Computed values

Formula, Symmetry, System, Functional, Result
CaAl2P2, R-3m, -, PET-OMAD-S (machine-learned potential), frequency of the lowest Γ-point optical mode (negative values denote imaginary frequencies) 119.5 cm-1; direction-averaged lattice contribution to the thermal conductivity at 300 K 15.88 W/m-K; 300 K lattice thermal conductivity (LTC) transverse to the c axis 17.00 W/m-K; c-axis lattice thermal conductivity at 300 K 13.64 W/m-K; average lattice thermal conductivity of the isotopically pure crystal at 300 K 16.10 W/m-K
K₆Au₂IBr₃, C2, -, PET-MAD-S 1.6+D3(BJ) (machine-learned potential), frequency of the lowest Γ-point optical mode (negative values denote imaginary frequencies) 36.49 cm-1
ScRhCu₂, P4/mmm, -, DFT-PBEsol, frequency of the lowest Γ-point optical mode (negative values denote imaginary frequencies) 158.9 cm-1
YTiPO, P4/nmm, -, SevenNet-l3i5 (machine-learned potential), frequency of the lowest Γ-point optical mode (negative values denote imaginary frequencies) 56.40 cm-1
Al₅P₂As₂Bi, R3m, "biaxial ε_∥ = -1%, (0001) plane", DFT-r2SCAN, frequency of the lowest Γ-point optical mode (negative values denote imaginary frequencies) 37.55 cm-1
La₂Ga₂O₂Se₃S, Pmc2₁, -, DFT-PBEsol, frequency of the lowest Γ-point optical mode (negative values denote imaginary frequencies) 54.69 cm-1
BaZrN₂, P4/nmm, external pressure of 8 GPa, BLYP, frequency of the lowest Γ-point optical mode (negative values denote imaginary frequencies) 85.38 cm-1
Sr2La2O5, Cmce, -, MACE-MPA-0 (machine-learned potential), frequency of the lowest Γ-point optical mode (negative values denote imaginary frequencies) 57.75 cm-1